First-principles data

Ta₂GaC(0001) [P6₃/mmc] on a SnNb₂O₆(100) [C2/c] substrate
functional: r2SCAN+rVV10
remark: this method failed a lab check: work of separation
separation work: 1.14 J m-2

ErMg(110) [Pm3̄m] on a Ca₂Ge(011) [Pnma] substrate
functional: r2SCAN+rVV10
remark: this method failed a lab check: work of separation
separation work: 1.41 J m-2

ScRh₃(110) [Pm3̄m] on a Dy₂O₃(110) [Ia3̄] substrate
functional: r2SCAN+rVV10
remark: this method failed a lab check: work of separation
separation work: 2.39 J m-2

TiS₃(001) [P2₁/m] on a CuBr(110) [F4̄3m] substrate
functional: r2SCAN+rVV10
separation work: 0.20 J m-2
shortest interfacial contact distance: 2.19 Å
potential step due to the interface dipole: 0.04 eV

AlP(110) [F4̄3m] on an AlInP₂(112) [P4̄m2] [zincblende (110)] substrate
functional: r2SCAN+rVV10
separation work: 2.12 J m-2
shortest interfacial contact distance: 2.37 Å
potential step due to the interface dipole: 0.10 eV

Fd-3m ZrMo2(111) on P-3m1 TiS2(0001)
functional: r2SCAN+rVV10
remark: this method failed a lab check: work of separation
separation work: 2.88 J m-2

Ir₂P(110) [Fm3̄m] on a CoGa(110) [Pm3̄m] substrate
functional: r2SCAN+rVV10
separation work: 4.00 J m-2
shortest interfacial contact distance: 2.38 Å
work function difference (Ir₂P minus CoGa): 0.14 eV

Fm-3m TiN(100) on I4/mmm Ca4As2O(001)
functional: r2SCAN+rVV10
remark: this method failed a lab check: work of separation
separation work: 0.832 J m-2